At the DD-RSH-CAM level, aluminum incorporated on the beryllium sublattice ($\mathrm{Al_{Be}}$) in MgBe$_2$Te$_3$ [Cc] (site 4a at 0.5 0.24 0.99) (remark: further charges may be stable) shows a (1+/1−) level relative to the valence band maximum of 2.53 eV and a (1+/1−) level's depth below the conduction band minimum of 0.57 eV. At the DFT-HSE06 level, a missing fluorine atom ($\mathrm{v_{F}}$) in BaMgF$_4$ [Cmc2$_1$] (site 4a at 0 0.48 0.35) shows a (1+/0) level relative to the valence band maximum of 7.72 eV, a (1+/0) level's depth below the conduction band minimum of 1.60 eV, a (0/1−) level relative to the valence band maximum of 7.84 eV and a (0/1−) level's depth below the conduction band minimum of 1.48 eV. At the DFT-HSE06 level, copper in an interstitial position ($\mathrm{Cu_{i}}$) in a-Al$_2$MgO$_4$ (mean over sites) (remark: this method failed its lab check; a learned potential made the glass) shows a (1+/1−) level relative to the valence band maximum of 4.34 eV and a (1+/1−) level's depth below the conduction band minimum of 0.84 eV. According to DFT-HSE06, a sulfur-on-aluminum antisite ($\mathrm{S_{Al}}$) in TlAlGeS$_3$ [P2$_1$/m] has a (0/1−) level relative to the valence band maximum of 0.01 eV and a (0/1−) level's depth below the conduction band minimum of 1.10 eV. According to r2SCAN with HSE06 band edges, a cadmium-on-thallium antisite ($\mathrm{Cd_{Tl}}$) in TlCd(NO$_2$)$_3$ [R3] has a (1+/0) level relative to the valence band maximum of 2.59 eV, a (1+/0) level's depth below the conduction band minimum of 1.26 eV, a (0/1−) level relative to the valence band maximum of 2.78 eV and a (0/1−) level's depth below the conduction band minimum of 1.07 eV. According to DFT-HSE06, a gallium-on-copper antisite ($\mathrm{Ga_{Cu}}$) in CuHg$_2$GaS$_4$ [I-4] (remark: further charges may be stable) has a (2+/1+) level relative to the valence band maximum of 0.96 eV, a (2+/1+) level's depth below the conduction band minimum of 0.02 eV, a (1+/0) level relative to the valence band maximum of 0.98 eV and a (1+/0) level's depth below the conduction band minimum of 0.00 eV. According to r2SCAN+rVV10 with HSE06 band edges, Mg on Li's site in LiBaAs [P-6m2] has a (1+/0) level relative to the valence band maximum of 0.95 eV and a (1+/0) level's depth below the conduction band minimum of 0.27 eV. At the DFT-HSE06 level, the strontium-vacancy pair ($\mathrm{Sr_{Hf}}$–$\mathrm{v_{O}}$) in ordered Hf$_{0.5}$Zr$_{0.5}$O$_2$ [Pc] (an ordered alloy) shows a (0/1−) level relative to the valence band maximum of 4.22 eV, a (0/1−) level's depth below the conduction band minimum of 1.36 eV, a (1−/2−) level relative to the valence band maximum of 4.79 eV, a (1−/2−) level's depth below the conduction band minimum of 0.80 eV, a (2−/4−) level relative to the valence band maximum of 5.37 eV and a (2−/4−) level's depth below the conduction band minimum of 0.21 eV. According to r2SCAN with HSE06 band edges, interstitial fluorine ($\mathrm{F_{i}}$) in CsBF$_4$ [Pnma] has a (1+/0) level relative to the valence band maximum of 0.84 eV, a (1+/0) level's depth below the conduction band minimum of 9.19 eV, a (0/1−) level relative to the valence band maximum of 3.71 eV and a (0/1−) level's depth below the conduction band minimum of 6.33 eV. At the r2SCAN with HSE06 band edges level, interstitial Al in Sr3Al2P4 [C2/c] shows a (3+/2+) level relative to the valence band maximum of 1.22 eV, a (3+/2+) level's depth below the conduction band minimum of 0.75 eV, a (2+/1+) level relative to the valence band maximum of 1.35 eV, a (2+/1+) level's depth below the conduction band minimum of 0.63 eV, a (1+/0) level relative to the valence band maximum of 1.52 eV and a (1+/0) level's depth below the conduction band minimum of 0.45 eV. According to DFT-HSE06, a missing tin atom ($\mathrm{v_{Sn}}$) in BaCu$_2$SnS$_4$ [P3$_1$21] has a (2+/1+) level relative to the valence band maximum of 0.02 eV and a (2+/1+) level's depth below the conduction band minimum of 1.58 eV. According to DD-RSH-CAM, N on S's site in CuMg2GaS4 [I-42m] (remark: further charges may be stable) has a (0/1−) level relative to the valence band maximum of 2.35 eV and a (0/1−) level's depth below the conduction band minimum of 1.60 eV.